First-principles data

crystal	symmetry	theory	result
Cs₂CuI₈	P1̄	r2SCAN+rVV10	unit-cell volume 468.6 Å³; number of atoms in the cell 11
GeSi₃O₈	C2	rigid-ion Morse (force field)	unit-cell volume 347.7 Å³; number of formula units Z 2
In₂SbAsSn₂S₂	Pm	SevenNet-l3i5 (machine-learned potential)	unit-cell volume (8 atoms) 244.1 Å³; volume per atom 30.51 Å³
Hf₇AlN₂	Fm3̄m	DFT-PBEsol	unit-cell volume 691.4 Å³; number of formula units Z 4
VTa₂NbC₄	R3m	DFT-r2SCAN	unit-cell volume (hexagonal axes, 24 atoms) 255.1 Å³
Th2Zn	I4/mcm	PET-MAD-S 1.6 (machine-learned potential)	unit-cell volume (12 atoms) 320.4 Å³
AgCu₄NiSn₂	Pmm2	DFT-PBEsol	unit-cell volume (8 atoms) 114.7 Å³; volume per atom 14.33 Å³
RuSn2	Cmce	DFT-r2SCAN	unit-cell volume (Z = 16) 997.9 Å³
Mo₃B₂	P4/mbm	DFT-r2SCAN	unit-cell volume 113.6 Å³; number of atoms in the cell 10
Sr₂CuAsP	Pmmn	r2SCAN+rVV10	unit-cell volume 250.2 Å³; number of formula units Z 2
Ac₂MgRuO₆	Fm3̄m	DFT-r2SCAN	unit-cell volume 507.6 Å³; number of atoms in the cell 40; volume per atom 12.69 Å³
Pd₄InSb₁₂	Im3̄	r2SCAN+rVV10	unit-cell volume 857.5 Å³; number of atoms in the cell 34; volume per atom 25.22 Å³
CuNiSe₂	P3m1	SevenNet-l3i5 (machine-learned potential)	unit-cell volume 228.1 Å³; number of formula units Z 3; volume per atom 19.00 Å³
Mg₂(PO₄)Cl	Pna2₁	r2SCAN+rVV10	unit-cell volume 412.5 Å³; number of atoms in the cell 32; volume per atom 12.89 Å³
FeCo₂B	Pnma	DFT-PBE	unit-cell volume (16 atoms) 152.8 Å³; volume per atom 9.550 Å³
MgZn4SSe4	R3m	MACE-MPA-0 (machine-learned potential)	unit-cell volume (hexagonal axes) 711.0 Å³; number of atoms in the cell 30; volume per atom 23.70 Å³
W₂S₃Se	Cm	PBE+D3(BJ)	unit-cell volume 432.6 Å³; number of formula units Z 4; volume per atom 18.03 Å³
Sn3Si	P-4m2	PET-OMAD-S (machine-learned potential)	unit-cell volume 122.6 Å³; number of formula units Z 1
ZrHf3O8	P-4m2	DFT-PBE	unit-cell volume 172.6 Å³; number of formula units Z 1
TiMoN2	Pmmn	DFT-r2SCAN	unit-cell volume (8 atoms) 77.26 Å³
Ta₃SiN	Cmcm	DFT-r2SCAN	unit-cell volume 277.4 Å³; number of formula units Z 4; volume per atom 13.87 Å³
Cd2Mg3Te5	I-4m2	PET-OMat-S (machine-learned potential)	unit-cell volume (20 atoms) 704.9 Å³
SnSi₃Ge₄	Amm2	DFT-PBE	unit-cell volume (16 atoms) 380.4 Å³
orthorhombic dimanganese boride	-	DFT-r2SCAN	unit-cell volume 439.7 Å³; number of formula units Z 16